{"compound": "Zn9O8(OH)F", "space_group": "Pm", "method": "HSE06+D3", "unit-cell volume [Å³]": 447.6, "number of formula units Z": 2, "volume per atom [Å³]": 11.19}
{"compound": "Rb2Cu2TiS4", "space_group": "P42/mcm", "method": "DFT-PBE", "unit cell volume [Å³]": 427.5, "number of atoms in the cell": 18, "volume per atom [Å³]": 23.75}
{"compound": "FeRuPd6Ni4", "space_group": "C2/m", "method": "HSE12", "cell volume [Å³]": 335.9, "number of atoms in the cell": 24}
{"compound": "La3Rh8Bi", "space_group": "R3m, #160", "method": "DFT-r2SCAN", "volume of the conventional unit cell (hexagonal axes) [Å³]": 667.8, "number of atoms in the cell": 36}
{"compound": "V7Mo", "space_group": "I4/mmm, #139", "method": "PET-OMat-S (machine-learned potential)", "volume of the unit cell [Å³]": 219.3, "number of formula units Z": 2, "volume per atom [Å³]": 13.71}
{"compound": "InBPAs", "space_group": "Pmm2, #25", "method": "PW91", "unit cell volume [Å³]": 77.33, "number of formula units Z": 1}
{"compound": "Na2CdBr2Cl2", "space_group": "Cmmm, #65", "method": "DFT-PBEsol", "cell volume V (14 atoms) [Å³]": 367.7, "volume per atom [Å³]": 26.27}
{"compound": "ZnGeO3 (zinc metagermanate)", "space_group": "P21/m, #11", "method": "HSE06+D3", "conventional cell volume [Å³]": 122.8, "number of atoms in the cell": 10}
{"compound": "In5PAs4", "space_group": "I-4m2, #119", "method": "PET-OMat-S+D3(BJ) (machine-learned potential)", "cell volume [Å³]": 559.3, "number of formula units Z": 2}
{"compound": "NdAlGe", "space_group": "I41md, #109", "method": "DFT-PBE", "unit-cell volume (Z = 4) [Å³]": 274.6, "volume per atom [Å³]": 22.89}
{"compound": "ScB2N3", "space_group": "C2/m", "method": "DFT (LDA)", "volume of the conventional unit cell (Z = 4) [Å³]": 255.9}
{"compound": "Sn3ZnSeTe3", "space_group": "Amm2, #38", "method": "PET-MAD-S 1.6 (machine-learned potential)", "unit cell volume (16 atoms) [Å³]": 499.8}
{"compound": "NbPdP", "space_group": "Pnma, #62", "method": "DFT-r2SCAN", "conventional cell volume [Å³]": 177.5, "number of formula units Z": 4, "volume per atom [Å³]": 14.79}
{"compound": "TaW3Mo4Ru4Pt4", "space_group": "Immm, #71", "method": "DFT-PBEsol", "unit cell volume (Z = 2) [Å³]": 472.6, "volume per atom [Å³]": 14.77}
{"compound": "LaCoB5O10", "space_group": "P21/c", "method": "r2SCAN+U", "cell volume [Å³]": 637.8, "number of formula units Z": 4}
{"compound": "Ga2AlAs3", "space_group": "Cm, #8", "method": "DFT-PBEsol", "unit cell volume [Å³]": 546.8, "number of formula units Z": 4}